compound, space group, system, theory, G0W0-corrected r2SCAN minimum direct band gap [eV], "energy difference between the lowest direct and fundamental quasiparticle gaps (G₀W₀, r²SCAN starting point) [eV]"
scandium hafnium oxide (Sc4Hf3O12), "P-1, no. 2", start: r²SCAN, G0W0 from r2SCAN, 6.75, 0.04